crystal, space group, functional, result
LaRuAl, Pnma, r²SCAN, 5d-projected local density of states at the Fermi level per eV per lanthanum atom 0.48; 4f-projected local density of states at the Fermi level per eV per lanthanum atom 0.081; 4d-projected local density of states at the Fermi level per eV per ruthenium atom 0.54; 3p-projected local density of states at the Fermi level per eV per aluminum atom 0.34
Ta₄C₂N, R-3m, r²SCAN, 5d-projected local density of states at the Fermi level per eV per tantalum atom 0.41; 2p-projected local density of states at the Fermi level per eV per carbon atom 0.067; 2p-projected local density of states at the Fermi level per eV per nitrogen atom 0.12